First-principles data

## NbMo2S4 (C2/m)
MS-PBEl results
E<sub>f</sub>: -0.67 eV atom⁻¹

## Ti2Nb3Ru5 (P4/mmm)
PET-OMat-S (machine-learned potential) results
E<sub>f</sub>: -0.40 eV atom⁻¹

## WPt<sub>2</sub>S<sub>4</sub>Se<sub>2</sub> (P3m1)
vdW-DF-cx results
remark: doubtful: it includes the strain energy of another functional's geometry
E<sub>f</sub>: -0.50 eV atom⁻¹

## TiPd intermetallic (P4/nmm)
RPA@r2SCAN results
remark: doubtful: it includes the strain energy of another functional's geometry
E<sub>f</sub>: -0.53 eV atom⁻¹